DFT results

| Compound | Space group | System | Theory | Surface energy γ [J m-2] |
|---|---|---|---|---|
| TlIn2F7 | Imm2 | (001) surface | r2SCAN+rVV10 | 0.5 |